rev-vdW-DF2 run on Rb2SeBr6 (space group Fm-3m, #225) finished: magnetic moment = 0.00 μB per formula unit
r2SCAN meta-GGA run on RbFe2As2 (space group I4/mmm, #139) finished: net magnetisation = 0.00 μB per formula unit
r2SCAN+rVV10 run on BaPtCl5 (space group C2/c) finished: total spin moment per formula unit = 0.00 μB
r2SCAN meta-GGA run on Fe4Zn9 (space group I-43m) finished: total magnetization per formula unit = 10.42 Bohr magnetons
r2SCAN+rVV10 run on SrCaO2 (space group Fd-3m, #227) finished: net moment per formula unit = 0.00 μB
r2SCAN meta-GGA run on SrCa3Pt (space group Pbcm, #57) finished: magnetic moment per formula unit = 0.00 μB
r2SCAN meta-GGA run on Na2SrO2 (space group P-3m1, #164) finished: net magnetic moment = 0.00 μB/formula unit
r2SCAN meta-GGA run on Sc2CF2 (space group P-3m1, #164) finished: magnetic moment per formula unit = 0.00 μB